Simulation summary

[r²SCAN] Fe-Ga-Al compound FeGa4Al (I4/mcm), (101) slab, top layer half a plane of Ga2Al, then Ga: moment within spheres of topmost atoms (Fe) = 2.25 μB
[r2SCAN+rVV10] orthorhombic W2C(010)/orthorhombic Ag2GeO3(010) junction: shortest distance across = 1.93 Å, interface dipole = -0.78 eV
[HSE] TlVO2F2 (P21/m): computed least direct gap = 3.40 eV, computed band gap with spin-orbit coupling = 2.82 eV, computed least direct gap with spin-orbit coupling = 3.39 eV
[r2SCAN+rVV10] Pr2Br5 (P21/m): shear modulus = 16.6 GPa, Young's modulus = 42.0 GPa, Poisson ratio = 0.26, density = 5.19 g/cm³, hydrostatic bulk modulus = 27.8 GPa, universal anisotropy index = 0.59
[r²SCAN] Mg-Au-Bi compound Mg4Au3Bi (R-3m): states at Fermi level with spin-orbit coupling = 0.28 per eV per atom
[r2SCAN+rVV10] NaTl3Ga2I6 (sodium thallium gallium iodide) (C2/m): mean Bader basin volume (Na) = 10.4 Å³, mean Bader basin volume (Tl) = 33.4 Å³, mean Bader basin volume (Ga) = 24.8 Å³, mean Bader basin volume (I) = 49.0 Å³
[r2SCAN+D3(BJ)] monazite-type calcium selenate, O-site N (NO) (site 4 of 4), 1 out of 16: net spin moment of the cell = 1 μB, largest spin moment on one atom = 0.620 μB
[r²SCAN] V-Fe-Rh compound V2Fe3Rh3 (Pmmm): states at the Fermi level = 0.75 per eV per atom
[r2SCAN+rVV10] Ba-Cu-Zn compound Ba2CuZn (P63/mmc): energy above hull = 10 meV/atom, cohesive energy = 2.66 eV/atom, density = 4.62 g/cm³
[r²SCAN] Mg-Ir-Al compound Mg2Ir2Al (P4/mbm): quadrupole coupling size (Al) = 23.4 MHz, highest NQR line (Al) = 7.02 MHz
[PBEsol+SOC] MnCdCl2 (C2/m): computed band gap = 0.00 eV
[r2SCAN+rVV10 shifted to the HSE06 gap] Mg5TeSe4 (P3m1): computed onset above band gap = 1.03 eV, onset of direct absorption at 10 per μm = 4.55 eV, direct absorption at 589 nm = 0.00 per μm, efficiency of an ideal solar cell 0.5 μm thick by direct absorption = 2.6 %